First-principles data

Within LDA, Zn5SSe2Te2 (space group R3m, rhombohedral) is found to have a density of states within about 0.2 eV of the Fermi level of 0.256 states/eV per atom. K4Ce3PuSe8 (space group R-3m) was studied in r²SCAN+rVV10, where its mean Bader basin volume (K) equals 21.7 Å³, its mean Bader basin volume (Ce) equals 21.5 Å³, its mean Bader basin volume (Pu) equals 22.1 Å³ and its mean Bader basin volume (Se) equals 40.0 Å³. Mg5InAl2 (space group I4/mcm) was studied in r²SCAN, where its reflectance (450 nm) equals 82 %, its reflectance (550 nm) equals 83 %, its reflectance (633 nm) equals 82 % and its reflectance (650 nm) equals 82 %. Within r²SCAN, BaRuCoAs2 (space group I-4m2, tetragonal) is found to have a resistivity from phonons at 300 K (in the basal plane) of 30.09 μΩ cm, a resistivity from phonons at 300 K (along c) of 74.99 μΩ cm, an electron-phonon coupling constant λ of 0.343 and an electrons' mean free path at 300 K of 6.436 nm. GaAl4 (space group P-3m1, trigonal) was studied in r²SCAN, where its magnetic moment equals 0.0 μB per atom. Within r²SCAN, InAlN2 (space group Pmc21, orthorhombic) is found to have an electrons per atom (filled shells, N 2p) of 4.4 and a band centre from the valence band top (filled shells, N 2p) of -2.36 eV. Conduction electrons in La3Ga3Al2SnO14 (space group P321, trigonal) was studied in r²SCAN + spin-orbit coupling, where its Seebeck coefficient at 900 K (doping 1e+18 per cm³) equals -538 μV/K, its Seebeck coefficient at 900 K (doping 1e+19 per cm³) equals -341 μV/K and its Seebeck coefficient at 900 K (doping 1e+20 per cm³) equals -158 μV/K. Ag2CdSiSeS3 (space group Cm) was studied in r²SCAN, where its elastic constant (C11) equals 92.5 GPa, its elastic constant (C12) equals 39.5 GPa, its elastic constant (C13) equals 52.2 GPa, its elastic constant (C22) equals 83.5 GPa, its elastic constant (C23) equals 49.4 GPa and its elastic constant (C33) equals 74.9 GPa. InS (space group R-3m) (+1.5% shear strain between [11-20] and [0001]) was studied in SevenNet-0+D3(BJ) (machine-learned potential), where its lowest optical phonon at the zone centre (negative if imaginary) equals 36.82 cm⁻¹. Within mBEEF, La5Ga2 (001) (space group C2/c, monoclinic) (8.7-Å-thick slab) (remark: doubtful: the cells may differ in a second way, such as a distortion that only some of them made, so their differences needn't come from the stated change) is found to have a work function of 2.7 eV. Within r²SCAN shifted to the HSE06 gap, Ba2CaCu3F14 (space group C2/c, monoclinic) is found to have a refractive index at 589 nm (at 3° from b) of 4.29, a refractive index at 589 nm (at 36° from c) of 3.83 and a refractive index at 589 nm (at 38° from a) of 1.68. Within BLYP, double perovskite MgLa2GeO6 (remark: doubtful: it includes the strain energy of another functional's geometry) is found to have a formation energy of -2.9 eV per atom. BaLa2P (space group R3m, rhombohedral) was studied in r²SCAN+rVV10, where its volume equals 40 Å³ per atom. Co2IrO6 (space group P42/mnm, tetragonal) was studied in r²SCAN+U, where its elastic constant (C11) equals 313 GPa, its elastic constant (C12) equals 270 GPa, its elastic constant (C13) equals 172 GPa, its elastic constant (C33) equals 564 GPa, its elastic constant (C44) equals 149 GPa and its elastic constant (C66) equals 251 GPa. beta-lithium gallate was studied in r²SCAN0, where its elastic constant C33 equals 169 GPa, its elastic constant C44 equals 57.0 GPa and its elastic constant C66 equals 57.2 GPa. Bi2FeAlO6 (space group P4/mmm, tetragonal) was studied in WC, where its magnetic moment equals 0.4 μB per atom. Within r²SCAN shifted to the HSE06 gap, ZnV2Te2O10 (space group P-1, triclinic) is found to have an onset of direct absorption at 1 per μm of 3.31 eV, a calculated onset above band gap of 0.22 eV, an onset of direct absorption at 10 per μm of 3.47 eV, a direct absorption at 589 nm of 0.00 per μm and an efficiency of an ideal solar cell 0.5 μm thick by direct absorption of 2.0 %. ErTeI (space group Pmmn) was studied in r²SCAN+rVV10, where its volume equals 37 Å³ per atom. Within r²SCAN, KLiF2 (space group P4/nmm, tetragonal) is found to have a hole mass (in the ab plane) of 1.6 m_e. Within r²SCAN, FeIr2 (space group Cmcm, orthorhombic) is found to have an electrons per atom (filled shells, Fe 3d) of 6.6, a band centre from the Fermi level (filled shells, Fe 3d) of -3.27 eV, an electrons per atom (filled shells, Ir 5d) of 7.9 and a band centre from the Fermi level (filled shells, Ir 5d) of -3.79 eV. Within r²SCAN, Y3As2S (space group Immm, orthorhombic) is found to have a quadrupole coupling size (S) of 1.18 MHz and a highest NQR line (S) of 0.596 MHz. Within AM05, USbAs (space group P4/nmm, tetragonal) is found to have a magnetic moment of 0.5 μB per atom. Within r²SCAN, Mg2Pd5As2 (space group P4/mmm, tetragonal) is found to have a nearest neighbours (As–As) of 2.37 Å, a nearest neighbours (Pd–As) of 2.41 Å, a nearest neighbours (Mg–Pd) of 2.81 Å and a nearest neighbours (Pd–Pd) of 2.81 Å. Y2H2BrCl3 (space group P3m1, trigonal) was studied in r²SCAN+rVV10, where its electrons per atom (filled shells, Y 4d) equals 1.8, its electrons per atom (filled shells, H 1s) equals 1.2, its band centre from the valence band top (filled shells, H 1s) equals -2.04 eV, its electrons per atom (filled shells, Br 4p) equals 5.3, its band centre from the valence band top (filled shells, Br 4p) equals -1.70 eV and its electrons per atom (filled shells, Cl 3p) equals 5.4.